DFT results

EuPdIn (Pnma, no. 62) / r2SCAN / magnetic moment 0.00 μB/atom
YScZr2N4 (Imma, no. 74) / r2SCAN / shear modulus μ 163 GPa / Young's modulus E 394 GPa / Poisson ratio (ν) 0.21 / mass density 6.20 g cm⁻³ / bulk modulus B 225 GPa / AU 0.03
Mg2Pd3Ga (P-3m1) / r2SCAN / shear modulus μ 30.9 GPa / Young's modulus E 85.5 GPa / Poisson ratio (ν) 0.38 / mass density 8.00 g cm⁻³ / bulk modulus B 124 GPa / AU 6.7
Ba2MgAg6In (C2/m, no. 12) / r2SCAN / absorptive part of the interband relative permittivity at 0.5 eV 79 / absorptive part of the interband relative permittivity at 0.75 eV 55 / absorptive part of the interband relative permittivity at 1 eV 41 / absorptive part of the interband relative permittivity at 1.25 eV 29 / absorptive part of the interband relative permittivity at 1.5 eV 20 / absorptive part of the interband relative permittivity at 2 eV 11
Zr2O3(OH)2 (P21/c) / HSE06 / calculated Eg 5.59 eV
MgCd3Br8 (R-3m, no. 166) / r²SCAN+rVV10 / energy of exfoliation 12.1 meV/Å^2 / per-atom exfoliation energy 54 meV/atom / single-layer ionisation potential 7.59 eV / monolayer electron affinity χ 3.52 eV
Ga2S2Te (Cc), +3% uniaxial strain along [100] / PBEsol (remark: without LO-TO splitting) / top zone-centre optical mode 374 1/cm
TaIrSi (F-43m, no. 216) / WC / electron effective mass 0.25 m₀
LiCuMnCl4 (Imma) / r²SCAN+U+rVV10 / mass density 3.24 g cm⁻³ / formation energy ΔEcp relative to the most competing phases 10 meV/atom
BaCaPBr (R3m) / r²SCAN+rVV10 / energy above the convex hull 31 meV/atom / cohesive energy 4.17 eV atom⁻¹ / mass density 3.79 g cm⁻³
Ba2Si3O8 (P21, no. 4), Ba self-interstitial / HSE06 (remark: further charges may be stable) / (+2/0) defect level above the top of the valence band 4.81 eV / (+2/0) defect level below the bottom of the conduction band 1.48 eV
RuO2(110) (P42/mnm)/PbTiO3(100) (P4mm) junction / r²SCAN+rVV10 / shortest interatomic distance across the interface 1.85 Å / interface dipole Δ 0.628 eV